HfCoP (space group No. 189), at the lattice parameters of NbCoP by PBEsol+DMFT -> Sommerfeld constant 4.767 mJ/(mol K²)
Ti3AlB (space group Pm-3m) by PBEsol+DMFT -> Sommerfeld constant 8.295 mJ/(mol K²)
Sc4PtNi2Ga (space group R-3m) by PBEsol+DMFT -> Sommerfeld constant 13.440 mJ/(mol K²)
ZrTiB4 (space group No. 191) by PBEsol+DMFT -> Sommerfeld constant 1.710 mJ/(mol K²)
TaRh2Al (space group P4/mmm), on the lattice of WRh2Al by PBEsol+DMFT -> Sommerfeld constant 4.372 mJ/(mol K²)
HfTi2Zn3 (space group No. 123), (110)-oriented surface, 8.9-Å-thick slab by PBEsol+DMFT -> Sommerfeld constant 12.804 mJ/(mol K²)
YScFe2CGe2 (space group No. 8) by PBEsol+DMFT -> Sommerfeld constant 10.759 mJ/(mol K²)
SrRhCoAs2 (space group No. 119) by PBEsol+DMFT -> Sommerfeld constant 13.365 mJ/(mol K²)